First-principles data

## monoclinic Ba6Se5 [C2/m]
r2SCAN+rVV10 results
single-crystal elastic constant C44: 25.6 GPa
single-crystal elastic constant C55: 25.9 GPa
single-crystal elastic constant C66: 19.0 GPa
single-crystal elastic constant C15: -9.1 GPa
single-crystal elastic constant C25: 9.1 GPa
single-crystal elastic constant C35: 0.1 GPa

## triclinic TlFeTiS3 [P-1]
r2SCAN results
electron effective mass along a direction 17° from [100]: 1.7 m_0
electron effective mass at 20° from the normal to the ac plane: 4.2 m_0
electron effective mass me* at 23° to [10−1]: 7.1 m_0

## orthorhombic Sc4GeSiN [Cmcm]
r2SCAN results
saturation magnetization: 0.064 T
spin polarization ratio at the Fermi level: 50 %

## stannite Cu2HgSnTe4, biaxially strained by +2.25% in the (001) plane
SOGGA results
lowest optical-branch frequency at the BZ center (negative for an imaginary mode): 35.73 1/cm